DFT results

When Ba2Cu2Cd2S5 (space group C2/m, no. 12) is calculated with HSE06, the formation energy from the elements is -1.21 eV/atom.

We ran r2SCAN+U on AgUF6 (space group P42/mcm, no. 132) and found that its formation energy from the elements is -3.13 eV/atom.

When BaPbSn2O6 (space group Imm2) is calculated with r2SCAN, the formation energy from the elements is -2.01 eV/atom.

We ran r2SCAN+rVV10 on Rb6Po2S (space group I4/mmm, no. 139) and found that its formation energy from the elements is -1.09 eV/atom.

We ran r2SCAN on SrRuH8 (space group I4mm, no. 107) (no spin) and found that its formation energy from the elements is -0.29 eV/atom.

When rock-salt NaBr (space group Fm-3m) is calculated with r2SCAN0, the formation energy from the elements is -1.87 eV/atom. In experiments on it, the formation enthalpy is -361 kJ/mol (cubic, 298 K).

When CeThC2 (space group R-3m, no. 166) is calculated with r2SCAN, the formation energy from the elements is -0.30 eV/atom.

When NaMn2AsSe (space group P3m1, no. 156) is calculated with r2SCAN, the formation energy from the elements is -0.79 eV/atom.

When TcCuAl2 (space group Fm-3m) is calculated with r2SCAN, the formation energy from the elements is -0.30 eV/atom.

When YAu3 (space group P63/mmc, no. 194) is calculated with PBE, the formation energy from the elements is -0.69 eV/atom.

We ran r2SCAN+rVV10 on Na2ZnSnSe4 (space group I-4, no. 82) and found that its formation energy from the elements is -0.89 eV/atom.

We ran PET-OMat-S+D3(BJ) (machine-learned potential) on GaAl2SbP2 (space group P3m1, no. 156) and found that its formation energy from the elements is -0.29 eV/atom.